{"formula": "In6PN5", "sg": "P31m, trigonal", "xc": "DFT (PBEsol)", "conventional cell volume [Å³]": 201.9, "number of formula units Z": 1}
{"formula": "Mg2HgPb", "sg": "Fm-3m, cubic", "xc": "PET-MAD-S 1.6 (machine-learned potential)", "conventional cell volume [Å³]": 366.1, "number of atoms in the cell": 16}
{"formula": "B2NP", "sg": "P-6m2", "xc": "rev-vdW-DF2", "unit cell volume (4 atoms) [Å³]": 49.12}
{"formula": "Pd13Be11Ga2", "sg": "P4/mmm, tetragonal", "xc": "DFT (r2SCAN)", "volume of the conventional unit cell (26 atoms) [Å³]": 302.6, "volume per atom [Å³]": 11.64}
{"formula": "polonium dioxide", "sg": "Fm-3m, cubic", "xc": "r2SCAN+U", "cell volume [Å³]": 162.1, "number of atoms in the cell": 12}
{"formula": "TlMnCl3", "sg": "Pnma", "xc": "r2SCAN+rVV10", "volume of the unit cell [Å³]": 487.2, "number of formula units Z": 4, "volume per atom [Å³]": 24.36}
{"formula": "Sb2N2Se3F12", "sg": "P1, triclinic", "xc": "r2SCAN+D4", "unit cell volume [Å³]": 303.8, "number of formula units Z": 1, "volume per atom [Å³]": 15.99}
{"formula": "In2GaSeS3", "sg": "P3m1, trigonal", "xc": "rev-vdW-DF2", "unit cell volume [Å³]": 176.2, "number of atoms in the cell": 7}
{"formula": "GeGaSbSe4", "sg": "I-4m2", "xc": "rev-vdW-DF2", "unit cell volume [Å³]": 355.6, "number of atoms in the cell": 14}
{"formula": "RbCuZrS3", "sg": "Cmcm, orthorhombic", "xc": "revPBE", "cell volume V [Å³]": 579.1, "number of formula units Z": 4}
{"formula": "NiAs-type titanium monoantimonide", "xc": "DFT (LDA)", "conventional cell volume [Å³]": 83.42, "number of formula units Z": 2, "volume per atom [Å³]": 20.85}
{"formula": "antiperovskite K3OI", "xc": "DFT (PBEsol)", "cell volume V [Å³]": 146.2, "number of atoms in the cell": 5, "volume per atom [Å³]": 29.25}
{"formula": "RbIn4I5", "sg": "I4/m, tetragonal", "xc": "DFT (LDA)", "volume of the conventional unit cell [Å³]": 779.6, "number of atoms in the cell": 20}
{"formula": "ZnCdHgO3", "sg": "P1, triclinic", "xc": "MACE-MPA-0+D3(BJ) (machine-learned potential)", "unit cell volume (Z = 2) [Å³]": 184.5}
{"formula": "Ti4Mn2FePd", "sg": "I-4m2, tetragonal", "xc": "DFT (PBEsol)", "cell volume V (32 atoms) [Å³]": 422.9, "volume per atom [Å³]": 13.22}
{"formula": "hexagonal boron nitride", "xc": "r2SCAN+rVV10", "unit cell volume [Å³]": 35.39, "number of formula units Z": 2}
{"formula": "Ag2ZnO4", "sg": "I41/a, tetragonal", "xc": "PET-OMat-S+D3(BJ) (machine-learned potential)", "volume of the conventional unit cell [Å³]": 326.1, "number of atoms in the cell": 28}
{"formula": "La3Re2O9", "sg": "P-1, triclinic", "xc": "r2SCAN+rVV10", "cell volume V (Z = 2) [Å³]": 385.6}
{"formula": "Sn3Ag4In5", "sg": "Cm, monoclinic", "xc": "DFT (r2SCAN)", "unit cell volume [Å³]": 547.3, "number of atoms in the cell": 24}
{"formula": "Ge2ZrTiO8", "sg": "C222", "xc": "DFT (PBE)", "conventional cell volume [Å³]": 293.6, "number of formula units Z": 2, "volume per atom [Å³]": 12.23}
{"formula": "CsAgSiTe3", "sg": "C2/m, monoclinic", "xc": "r2SCAN+rVV10", "cell volume V (24 atoms) [Å³]": 905.0, "volume per atom [Å³]": 37.71}
{"formula": "LiSb2Te4", "sg": "R-3m, rhombohedral", "xc": "r2SCAN+rVV10", "conventional cell volume (hexagonal axes, 21 atoms) [Å³]": 626.4, "volume per atom [Å³]": 29.83}
{"formula": "GeSiO4", "sg": "P321, trigonal", "xc": "rigid-ion Morse (force field)", "conventional cell volume [Å³]": 218.0, "number of atoms in the cell": 12, "volume per atom [Å³]": 18.17}
{"formula": "CdZnS2", "sg": "P3m1, trigonal", "xc": "DFT (PBEsol)", "volume of the conventional unit cell [Å³]": 87.71, "number of formula units Z": 1}
{"formula": "SrVN2", "sg": "P21/c", "xc": "DFT (PBEsol)", "volume of the unit cell (Z = 4) [Å³]": 232.2}
{"formula": "sodium aluminate", "sg": "P41212, tetragonal", "xc": "r2SCAN+rVV10", "cell volume V (Z = 4) [Å³]": 196.6}
{"formula": "LaPTe", "sg": "Pnma, orthorhombic", "xc": "DFT (PBEsol)", "unit cell volume (Z = 4) [Å³]": 314.9}
{"formula": "orthorhombic cadmium diphosphide", "xc": "PET-OMat-S+D3(BJ) (machine-learned potential)", "cell volume V (Z = 4) [Å³]": 275.6, "volume per atom [Å³]": 22.97}
{"formula": "CrRu3", "sg": "Pm-3m, cubic", "xc": "vdW-DF-cx", "unit-cell volume [Å³]": 52.45, "number of atoms in the cell": 4}
{"formula": "PtCuGaAl", "sg": "F-43m, cubic", "xc": "DFT (LDA)", "cell volume V (Z = 4) [Å³]": 214.5, "volume per atom [Å³]": 13.41}
{"formula": "Ba2PbTi3O9", "sg": "P4/mmm, tetragonal", "xc": "MACE-MPA-0+D3(BJ) (machine-learned potential)", "cell volume V [Å³]": 190.3, "number of atoms in the cell": 15}
{"formula": "terbium orthoferrite", "sg": "Pnma, orthorhombic", "xc": "r2SCANh", "cell volume V (20 atoms) [Å³]": 224.4}